Crystal; Symmetry; Theory; Result
X2-yttrium oxyorthosilicate; C2/c; r²SCAN shifted to the HSE06 gap; "onset of direct absorption at 1 per μm 6.68 eV; theoretical onset above band gap 0.16 eV; onset of direct absorption at 10 per μm 7.38 eV; direct absorption at 589 nm 0.00 per μm; efficiency of an ideal solar cell 0.5 μm thick by direct absorption 0.0 %"
P-copper tungsten sulfide; -; r²SCAN and r²SCAN+rVV10; static dielectric constant 6.1